magnesium iron tin oxide MgFe₂SnO₆ (R3) by r2SCAN+U → averaged Mg self-IFC 157 N/m, averaged Fe self-IFC 250 N/m, averaged Sn self-IFC 422 N/m, averaged O self-IFC 208 N/m
FMoO₄Tm (P2₁/c) by HSE06 (remark: 4f levels left out) → calculated smallest valence-to-conduction band separation at the same k-point 5.35 eV